First-principles data

ordered CdTe0.5Se0.5 [I-42d], holes in the valence band
functional: r2SCAN+SOC
remark: The undoped crystal's own electrons and holes change the coefficient by 10 μV/K or more up to 10¹⁸ per cm³ at 900 K, and the second set's often at heavier doping and lower temperature too. Those values hang on the gap, and on giving electrons and holes the same relaxation time. r2SCAN usually makes a gap too narrow. HSE06 gives these bands a gap of 1.27 eV
thermoelectric power (TEP) at 900 K with doping of 1e+18 per cubic centimetre: 605 uV/K
thermoelectric power (TEP) at 900 K with doping of 1e+19 per cubic centimetre: 456 uV/K
thermoelectric power (TEP) at 900 K with doping of 1e+20 per cubic centimetre: 265 uV/K
thermoelectric power (TEP) at 900 K with doping of 1e+21 per cubic centimetre: 110 uV/K

RbNdSe2 [R-3m], electron transport
functional: HSE
thermoelectric power (TEP) at 900 K with doping of 1e+18 per cubic centimetre: -674 uV/K
thermoelectric power (TEP) at 900 K with doping of 1e+19 per cubic centimetre: -476 uV/K
thermoelectric power (TEP) at 900 K with doping of 1e+20 per cubic centimetre: -281 uV/K
thermoelectric power (TEP) at 900 K with doping of 1e+21 per cubic centimetre: -114 uV/K

Bi3AlO6 [Cmc21], holes in the valence band
functional: r2SCAN+SOC
thermoelectric power (TEP) at 900 K with doping of 1e+18 per cubic centimetre: 842 uV/K
thermoelectric power (TEP) at 900 K with doping of 1e+19 per cubic centimetre: 644 uV/K
thermoelectric power (TEP) at 900 K with doping of 1e+20 per cubic centimetre: 446 uV/K
thermoelectric power (TEP) at 900 K with doping of 1e+21 per cubic centimetre: 250 uV/K

La2O(CN2)2 [C2/c], holes
functional: HSE06+SOC
thermoelectric power (TEP) at 900 K with doping of 1e+18 per cubic centimetre: 797 uV/K
thermoelectric power (TEP) at 900 K with doping of 1e+19 per cubic centimetre: 598 uV/K
thermoelectric power (TEP) at 900 K with doping of 1e+20 per cubic centimetre: 400 uV/K
thermoelectric power (TEP) at 900 K with doping of 1e+21 per cubic centimetre: 204 uV/K

BaBiO2Cl [Cmcm], electron transport
functional: HSE06+SOC
thermoelectric power (TEP) at 900 K with doping of 1e+18 per cubic centimetre: -712 uV/K
thermoelectric power (TEP) at 900 K with doping of 1e+19 per cubic centimetre: -514 uV/K
thermoelectric power (TEP) at 900 K with doping of 1e+20 per cubic centimetre: -316 uV/K
thermoelectric power (TEP) at 900 K with doping of 1e+21 per cubic centimetre: -125 uV/K

NbCoSi [Pnma], holes in the valence band
functional: r2SCAN+SOC
remark: The undoped crystal's own electrons and holes change the coefficient by 10 μV/K or more up to 10²¹ per cm³ at 300 K, up to 10²¹ at 600 K and up to 10²¹ at 900 K, and the second set's often at heavier doping and lower temperature too. Those values, of which some even have their sign reversed, hang on the overlap, and on giving electrons and holes the same relaxation time
thermoelectric power (TEP) at 900 K with doping of 1e+18 per cubic centimetre: -2 uV/K
thermoelectric power (TEP) at 900 K with doping of 1e+19 per cubic centimetre: -2 uV/K
thermoelectric power (TEP) at 900 K with doping of 1e+20 per cubic centimetre: -1 uV/K
thermoelectric power (TEP) at 900 K with doping of 1e+21 per cubic centimetre: 8 uV/K

strontium thioaluminate [Cccm], holes in the valence band
functional: r2SCAN+SOC
thermoelectric power (TEP) at 900 K with doping of 1e+18 per cubic centimetre: 767 uV/K
thermoelectric power (TEP) at 900 K with doping of 1e+19 per cubic centimetre: 568 uV/K
thermoelectric power (TEP) at 900 K with doping of 1e+20 per cubic centimetre: 370 uV/K
thermoelectric power (TEP) at 900 K with doping of 1e+21 per cubic centimetre: 176 uV/K

TbAgSe2 [I41md], holes
functional: HSE
thermoelectric power (TEP) at 900 K with doping of 1e+18 per cubic centimetre: 666 uV/K
thermoelectric power (TEP) at 900 K with doping of 1e+19 per cubic centimetre: 468 uV/K
thermoelectric power (TEP) at 900 K with doping of 1e+20 per cubic centimetre: 271 uV/K
thermoelectric power (TEP) at 900 K with doping of 1e+21 per cubic centimetre: 86 uV/K

Sr6Se5S [C2/m], holes
functional: r2SCAN+SOC
thermoelectric power (TEP) at 900 K with doping of 1e+18 per cubic centimetre: 669 uV/K
thermoelectric power (TEP) at 900 K with doping of 1e+19 per cubic centimetre: 472 uV/K
thermoelectric power (TEP) at 900 K with doping of 1e+20 per cubic centimetre: 278 uV/K
thermoelectric power (TEP) at 900 K with doping of 1e+21 per cubic centimetre: 119 uV/K

ordered Sr0.5Ca0.5ZrO3 [Cmmm], electron transport
functional: r2SCAN+SOC
thermoelectric power (TEP) at 900 K with doping of 1e+18 per cubic centimetre: -654 uV/K
thermoelectric power (TEP) at 900 K with doping of 1e+19 per cubic centimetre: -456 uV/K
thermoelectric power (TEP) at 900 K with doping of 1e+20 per cubic centimetre: -263 uV/K
thermoelectric power (TEP) at 900 K with doping of 1e+21 per cubic centimetre: -102 uV/K

Cu2SiS3 [Cmc21], electron transport
functional: HSE06+SOC
thermoelectric power (TEP) at 900 K with doping of 1e+18 per cubic centimetre: -695 uV/K
thermoelectric power (TEP) at 900 K with doping of 1e+19 per cubic centimetre: -497 uV/K
thermoelectric power (TEP) at 900 K with doping of 1e+20 per cubic centimetre: -302 uV/K
thermoelectric power (TEP) at 900 K with doping of 1e+21 per cubic centimetre: -129 uV/K

Sr2IrTaO6 [C2/m], holes in the valence band
functional: r2SCAN+SOC
thermoelectric power (TEP) at 900 K with doping of 1e+18 per cubic centimetre: 838 uV/K
thermoelectric power (TEP) at 900 K with doping of 1e+19 per cubic centimetre: 641 uV/K
thermoelectric power (TEP) at 900 K with doping of 1e+20 per cubic centimetre: 442 uV/K
thermoelectric power (TEP) at 900 K with doping of 1e+21 per cubic centimetre: 244 uV/K

dipotassium magnesium dicarbonate [R-3m], electron transport
functional: r2SCAN+SOC
thermoelectric power (TEP) at 900 K with doping of 1e+18 per cubic centimetre: -655 uV/K
thermoelectric power (TEP) at 900 K with doping of 1e+19 per cubic centimetre: -457 uV/K
thermoelectric power (TEP) at 900 K with doping of 1e+20 per cubic centimetre: -263 uV/K
thermoelectric power (TEP) at 900 K with doping of 1e+21 per cubic centimetre: -99 uV/K

TiPdGe [Pnma], electron transport
functional: r2SCAN+SOC
remark: The undoped crystal's own electrons and holes change the coefficient by 10 μV/K or more up to 10²⁰ per cm³ at 300 K, up to 10²¹ at 600 K and up to 10²¹ at 900 K, and the second set's often at heavier doping and lower temperature too. Those values, of which some even have their sign reversed, hang on the overlap, and on giving electrons and holes the same relaxation time. HSE06 gives these bands no gap
thermoelectric power (TEP) at 900 K with doping of 1e+18 per cubic centimetre: 15 uV/K
thermoelectric power (TEP) at 900 K with doping of 1e+19 per cubic centimetre: 15 uV/K
thermoelectric power (TEP) at 900 K with doping of 1e+20 per cubic centimetre: 8 uV/K
thermoelectric power (TEP) at 900 K with doping of 1e+21 per cubic centimetre: -44 uV/K

disodium pentasulfide [Pnma], holes in the valence band
functional: HSE06+SOC
thermoelectric power (TEP) at 900 K with doping of 1e+18 per cubic centimetre: 762 uV/K
thermoelectric power (TEP) at 900 K with doping of 1e+19 per cubic centimetre: 564 uV/K
thermoelectric power (TEP) at 900 K with doping of 1e+20 per cubic centimetre: 366 uV/K
thermoelectric power (TEP) at 900 K with doping of 1e+21 per cubic centimetre: 174 uV/K

Cs(NH3)NH2 [Pnma], holes in the valence band
functional: r2SCAN+SOC
remark: The holes are so heavy that they may hop rather than move in bands, which the calculation assumes
thermoelectric power (TEP) at 900 K with doping of 1e+18 per cubic centimetre: 837 uV/K
thermoelectric power (TEP) at 900 K with doping of 1e+19 per cubic centimetre: 639 uV/K
thermoelectric power (TEP) at 900 K with doping of 1e+20 per cubic centimetre: 440 uV/K
thermoelectric power (TEP) at 900 K with doping of 1e+21 per cubic centimetre: 238 uV/K

NaAlSi [P4/nmm], electron transport
functional: HSE06+SOC
thermoelectric power (TEP) at 900 K with doping of 1e+18 per cubic centimetre: 57 uV/K
thermoelectric power (TEP) at 900 K with doping of 1e+19 per cubic centimetre: 56 uV/K
thermoelectric power (TEP) at 900 K with doping of 1e+20 per cubic centimetre: 46 uV/K
thermoelectric power (TEP) at 900 K with doping of 1e+21 per cubic centimetre: -60 uV/K

arsenic(III) selenide [P-1], holes in the valence band
functional: r2SCAN+SOC
thermoelectric power (TEP) at 900 K with doping of 1e+18 per cubic centimetre: 652 uV/K
thermoelectric power (TEP) at 900 K with doping of 1e+19 per cubic centimetre: 456 uV/K
thermoelectric power (TEP) at 900 K with doping of 1e+20 per cubic centimetre: 261 uV/K
thermoelectric power (TEP) at 900 K with doping of 1e+21 per cubic centimetre: 93 uV/K

alpha-dizirconium oxide phosphate, holes in the valence band
functional: HSE06+SOC
thermoelectric power (TEP) at 900 K with doping of 1e+18 per cubic centimetre: 814 uV/K
thermoelectric power (TEP) at 900 K with doping of 1e+19 per cubic centimetre: 615 uV/K
thermoelectric power (TEP) at 900 K with doping of 1e+20 per cubic centimetre: 417 uV/K
thermoelectric power (TEP) at 900 K with doping of 1e+21 per cubic centimetre: 220 uV/K

α-elemental boron, holes in the valence band
functional: HSE06+SOC
thermoelectric power (TEP) at 900 K with doping of 1e+18 per cubic centimetre: 539 uV/K
thermoelectric power (TEP) at 900 K with doping of 1e+19 per cubic centimetre: 343 uV/K
thermoelectric power (TEP) at 900 K with doping of 1e+20 per cubic centimetre: 166 uV/K

lithiotantite (LiTa3O8), holes in the valence band
functional: r2SCAN+SOC
thermoelectric power (TEP) at 900 K with doping of 1e+18 per cubic centimetre: 821 uV/K
thermoelectric power (TEP) at 900 K with doping of 1e+19 per cubic centimetre: 623 uV/K
thermoelectric power (TEP) at 900 K with doping of 1e+20 per cubic centimetre: 425 uV/K
thermoelectric power (TEP) at 900 K with doping of 1e+21 per cubic centimetre: 231 uV/K

CuPtRhS4 [Imma], electron transport
functional: r2SCAN+SOC
remark: The undoped crystal's own electrons and holes change the coefficient by 10 μV/K or more up to 10¹⁸ per cm³ at 600 K and up to 10¹⁹ at 900 K, and the second set's often at heavier doping and lower temperature too. Those values hang on the gap, and on giving electrons and holes the same relaxation time. r2SCAN usually makes a gap too narrow. HSE06 gives these bands a gap of 1.32 eV
thermoelectric power (TEP) at 900 K with doping of 1e+18 per cubic centimetre: -328 uV/K
thermoelectric power (TEP) at 900 K with doping of 1e+19 per cubic centimetre: -376 uV/K
thermoelectric power (TEP) at 900 K with doping of 1e+20 per cubic centimetre: -308 uV/K
thermoelectric power (TEP) at 900 K with doping of 1e+21 per cubic centimetre: -140 uV/K

Ca3BN3 [P4/mmm], electron transport
functional: r2SCAN+SOC
remark: The undoped crystal's own electrons and holes change the coefficient by 10 μV/K or more up to 10¹⁸ per cm³ at 900 K, and the second set's often at heavier doping and lower temperature too. Those values hang on the gap, and on giving electrons and holes the same relaxation time. r2SCAN usually makes a gap too narrow. HSE06 gives these bands a gap of 1.32 eV
thermoelectric power (TEP) at 900 K with doping of 1e+18 per cubic centimetre: -427 uV/K
thermoelectric power (TEP) at 900 K with doping of 1e+19 per cubic centimetre: -356 uV/K
thermoelectric power (TEP) at 900 K with doping of 1e+20 per cubic centimetre: -190 uV/K
thermoelectric power (TEP) at 900 K with doping of 1e+21 per cubic centimetre: -111 uV/K

CuAl3As2Se2 [P-4m2], holes
functional: HSE06+SOC
thermoelectric power (TEP) at 900 K with doping of 1e+18 per cubic centimetre: 715 uV/K
thermoelectric power (TEP) at 900 K with doping of 1e+19 per cubic centimetre: 517 uV/K
thermoelectric power (TEP) at 900 K with doping of 1e+20 per cubic centimetre: 323 uV/K
thermoelectric power (TEP) at 900 K with doping of 1e+21 per cubic centimetre: 150 uV/K